Computed values

Calculations on Np4PuS5 (#87) with r2SCAN yield a calculated E_gap of 0.00 eV.